Simulation summary

Q: What does r2SCAN+rVV10 give for sodium actinium uranium sulfide (Na₃Ac₃US₈) (R-3m)?
A: The electron mass (in the ab plane) is 2.0 m_e.

Q: What does r²SCAN give for calcium lanthanum gallium oxide (CaLaGaO₄) (Pnma) (T/K = 600)?
A: The cubic forces at classical thermal displacements percent of harmonic is 25, the four phonon percent of heat carrying phonons scattering is 6 and the tunnelling percent of conductivity is 13.

Q: What does r²SCAN give for intermetallic MoNi₄Rh (C2/m)?
A: The states at the Fermi level per eV per atom of its element (Mo 4d) is 1.02, the states at the Fermi level per eV per atom of its element (Ni 3d) is 0.76 and the states at the Fermi level per eV per atom of its element (Rh 4d) is 1.01.

Task: estimate the r²SCAN result for gold indium zirconium sulfide (AuInZrS₃) (Cmcm).
Answer: energy above hull 105 meV/atom, cohesive energy 4.43 eV/atom, density 6.05 g/cm³ and formation energy with spin-orbit coupling -1.032 eV/atom